{"formula": "Ba2CaP2", "sg": "P21/c", "xc": "r2SCAN+rVV10", "cell volume [Å³]": 661.4, "number of atoms in the cell": 20}